A 2D sheet of PtV2Te6 (No. 12) (2-layer slab) was studied in PBEsol+DMFT, where its electronic heat capacity coefficient γ equals 72.567 mJ/(mol K²).
PdAgCuS4 (No. 74) (6 GPa) was studied in PBEsol+DMFT, where its electronic heat capacity coefficient γ equals 5.957 mJ/(mol K²).
Within r2SCAN meta-GGA, LaIrZn11 (No. 12) is found to have an energy above hull of 32 meV/atom, a cohesive energy of 2.36 eV/atom, a states at Fermi level of 0.29 per eV per atom, an unenhanced Sommerfeld coefficient of 9.0 mJ/(mol K²), a density of 8.51 g/cm³ and a formation energy with spin-orbit coupling of -0.267 eV/atom.
Within r2SCAN meta-GGA, Co4PdAl5 (No. 123) is found to have an energy above hull of 19 meV/atom, a cohesive energy of 4.69 eV/atom, a states at Fermi level of 0.29 per eV per atom, an unenhanced Sommerfeld coefficient of 6.9 mJ/(mol K²) and a density of 6.61 g/cm³.
Nb4Co2N (No. 227) was studied in r2SCAN meta-GGA, where its vibrational entropy (50 K) equals 10.5 J/(mol K), its vibrational entropy (100 K) equals 51.1 J/(mol K), its vibrational entropy (200 K) equals 130.9 J/(mol K), its vibrational entropy (298 K) equals 189.0 J/(mol K), its vibrational entropy (600 K) equals 303.1 J/(mol K) and its vibrational entropy (1000 K) equals 390.6 J/(mol K).
Heusler Au2ZrIn (No. 225) was studied in r2SCAN meta-GGA, where its energy above hull equals 29 meV/atom, its cohesive energy equals 4.26 eV/atom, its states at Fermi level equals 0.31 per eV per atom, its unenhanced Sommerfeld coefficient equals 2.88 mJ/(mol K²), its density equals 12.84 g/cm³ and its formation energy with spin-orbit coupling equals -0.541 eV/atom.
Bi2Ir (No. 225) was studied in r2SCAN meta-GGA, where its lowest optical phonon at the zone centre (negative if imaginary) equals 114.0 cm⁻¹, its mean linear thermal expansion coefficient at 300 K equals 11.56 10⁻⁶/K, its mean Grüneisen parameter at 300 K equals 2.293, its heat capacity at constant pressure at 300 K equals 76.41 J/(mol K) and its entropy at 298.15 K equals 142.11 J/(mol K).
Within r2SCAN meta-GGA, Zr3Ti2Sn3 (No. 193) is found to have an energy above hull of 0.0 meV/atom, a cohesive energy of 5.12 eV/atom, a states at Fermi level of 0.54 per eV per atom, an unenhanced Sommerfeld coefficient of 10.24 mJ/(mol K²), a density of 7.18 g/cm³ and a formation energy with spin-orbit coupling of -0.591 eV/atom.